Compound & Space group & System & Theory & Result & experiment \\
\hline
Pb2Nb2O3(SeO3)4 & C2/c, no. 15 & - & r²SCAN & energy above the hull (EAH) 0.0 meV atom⁻¹; E_coh 4.68 eV atom⁻¹; mass per unit volume 5.30 g/cc; DFT+SOC formation energy -1.550 eV atom⁻¹ & Pb2Nb2O3(SeO3)4 (monoclinic): density = 5.403 g/cm³ (calculated from X-ray cell) \\
NaBa2AlP3 (sodium barium aluminum phosphide) & C2/m, no. 12 & - & r²SCAN+rVV10 & electron DOS mass m_de 0.78 mₑ; effective density of states for electrons at T = 300 K 1.7e+19 per cm³; energy difference between the first and second conduction bands 0.61 eV; effective mass of a hole (m*_h) 0.54 mₑ; hole DOS effective mass 1.1 mₑ; 300 K effective density of valence-band states N_V 2.8e+19 per cm³ & - \\
CsCmTe4 & P4/nbm, no. 125 & - & r²SCAN+rVV10 & CBM effective mass 0.78 mₑ & - \\
ordered Hf0.25Ti0.75N & Pm-3m, no. 221 & Ti 2p XPS peak, reference: titanium, in space group 194 & r²SCAN & binding energy with respect to E_F 454.78 eV; core-level shift 0.98 eV; initial-state term of the binding energy shift ΔE_B 1.18 eV; final-state contribution to the core-level shift -0.20 eV & - \\